Computed values

Calculations on cubic TiAuZn2 [F-43m] with r2SCAN (remark: metallic, and in good metals electrons carry most of the heat) yield an electronic heat conductivity λ_e at 300 K by the Wiedemann–Franz–Lorenz law of 19 W/mK, a ratio of bulk modulus to shear modulus of 5.33, a longitudinal sound velocity of 4.09 km s⁻¹, a shear-wave speed c_s of 1.58 km s⁻¹, a Debye sound velocity v_D of 1.80 km s⁻¹, a T_Debye of 215 K and a minimum lattice thermal conductivity of 0.65 W/mK. With r²SCAN with HSE06 band edges, we obtain for Ge on Al's site in Al2GeO4F2 [Pnma] a 300 K emission peak width (FWHM) for capture of a VBM hole by the -1 charge state of 0.83 eV.